Within HSE06 hybrid DFT, BaBi$_{2}$O$_{6}$ (#162) is found to have a formation energy of -1.32 eV atom⁻¹.

HgV$_{4}$O$_{10}$ (#12) was studied in r2SCAN+U, where its formation energy equals -2.15 eV atom⁻¹.